{"formula": "Zr4AuAs", "sg": "P4/mcc", "xc": "r2SCAN meta-GGA", "interband imaginary permittivity ε″ at 3 eV": 11, "interband imaginary permittivity ε″ at 5 eV": 8.1}